Simulation summary

Sc4Au5In (P4/mmm) by r2SCAN → field gradient Vzz (In) -11.5 ×10²¹ V/m², field gradient's asymmetry (In) 0.00, quadrupole coupling size (In) 215 MHz, highest NQR line (In) 35.8 MHz
Ba3GdIrO6 (R-3c, No. 167) by r2SCAN → field gradient Vzz (Ba) 11.4 ×10²¹ V/m², field gradient's asymmetry (Ba) 0.51, quadrupole coupling size (Ba) 64.8 MHz, highest NQR line (Ba) 33.8 MHz, field gradient Vzz (Gd) -36.9 ×10²¹ V/m², field gradient's asymmetry (Gd) 0.00
SrCaLaSbO6 (Pc) by r2SCAN → field gradient Vzz (Sb) -1.77 ×10²¹ V/m², field gradient's asymmetry (Sb) 0.65, quadrupole coupling size (Sb) 23.2 MHz, highest NQR line (Sb) 6.50 MHz
Ti4C3S (P6_3/mmc, No. 194) by r2SCAN → field gradient Vzz (S) 2.83 ×10²¹ V/m², field gradient's asymmetry (S) 0.00, quadrupole coupling size (S) 4.74 MHz, highest NQR line (S) 2.37 MHz
NaLaScSbO6 (Pc, No. 7) by r2SCAN → field gradient Vzz (Na) -0.68 ×10²¹ V/m², field gradient's asymmetry (Na) 0.43, quadrupole coupling size (Na) 1.72 MHz, highest NQR line (Na) 0.885 MHz, field gradient Vzz (La) -11.3 ×10²¹ V/m², field gradient's asymmetry (La) 0.43
Ba2Pt2Cu (Immm, No. 71) by r2SCAN → field gradient Vzz (Ba) 9.43 ×10²¹ V/m², field gradient's asymmetry (Ba) 0.92, quadrupole coupling size (Ba) 53.8 MHz, highest NQR line (Ba) 30.4 MHz, field gradient Vzz (Cu) -6.60 ×10²¹ V/m², field gradient's asymmetry (Cu) 0.99
W2CuAl5 (P4/mmm, No. 123) by r2SCAN → field gradient Vzz (Cu) 3.76 ×10²¹ V/m², field gradient's asymmetry (Cu) 0.00, quadrupole coupling size (Cu) 20.0 MHz, highest NQR line (Cu) 9.99 MHz
Ca2PtAlO6 (P2_1/c, No. 14) by r2SCAN → field gradient Vzz (Ca) -2.32 ×10²¹ V/m², field gradient's asymmetry (Ca) 0.59, quadrupole coupling size (Ca) 2.29 MHz, highest NQR line (Ca) 0.473 MHz, field gradient Vzz (Al) -0.26 ×10²¹ V/m², field gradient's asymmetry (Al) 0.41
CrSbTe3 (Pnma, No. 62) by r²SCAN+rVV10 → field gradient Vzz (Cr) -1.23 ×10²¹ V/m², field gradient's asymmetry (Cr) 0.84, quadrupole coupling size (Cr) 4.45 MHz, highest NQR line (Cr) 2.47 MHz, field gradient Vzz (Sb) -14.5 ×10²¹ V/m², field gradient's asymmetry (Sb) 0.29
RbMnP2O7 (P2_1/c, No. 14) by r²SCAN+U → field gradient Vzz (Rb) 3.66 ×10²¹ V/m², field gradient's asymmetry (Rb) 0.92, quadrupole coupling size (Rb) 11.8 MHz, highest NQR line (Rb) 6.69 MHz, field gradient Vzz (Mn) -5.82 ×10²¹ V/m², field gradient's asymmetry (Mn) 0.23
RhGa3 (P4_2/mnm, No. 136) by r2SCAN → field gradient Vzz (Rh) -1.41 ×10²¹ V/m², field gradient's asymmetry (Rh) 0.64
Bi2PaMoO8 (Cmmm, No. 65) by r2SCAN → field gradient Vzz (Bi) -19.9 ×10²¹ V/m², field gradient's asymmetry (Bi) 0.13, quadrupole coupling size (Bi) 203 MHz, highest NQR line (Bi) 33.7 MHz, field gradient Vzz (Mo) -20.6 ×10²¹ V/m², field gradient's asymmetry (Mo) 0.23
Sc4Rh2Cu (R-3m, No. 166) by r2SCAN → field gradient Vzz (Cu) -0.14 ×10²¹ V/m², field gradient's asymmetry (Cu) 0.00, quadrupole coupling size (Cu) 0.736 MHz, highest NQR line (Cu) 0.368 MHz
Y2Mg2Co (C2/c, No. 15) by r2SCAN → field gradient Vzz (Y) -4.04 ×10²¹ V/m², field gradient's asymmetry (Y) 0.82, field gradient Vzz (Mg) 1.03 ×10²¹ V/m², field gradient's asymmetry (Mg) 0.73, quadrupole coupling size (Mg) 4.95 MHz, highest NQR line (Mg) 1.37 MHz
Ca2RuPt3Ge4 (P-4m2) by r2SCAN → field gradient Vzz (Ca) 0.66 ×10²¹ V/m², field gradient's asymmetry (Ca) 0.38, quadrupole coupling size (Ca) 0.655 MHz, highest NQR line (Ca) 0.138 MHz
Ba2CuHfSe5 (Cmc2_1, No. 36) by r²SCAN+rVV10 → field gradient Vzz (Cu) -2.99 ×10²¹ V/m², field gradient's asymmetry (Cu) 0.56, quadrupole coupling size (Cu) 15.9 MHz, highest NQR line (Cu) 8.36 MHz, field gradient Vzz (Hf) -14.7 ×10²¹ V/m², field gradient's asymmetry (Hf) 0.38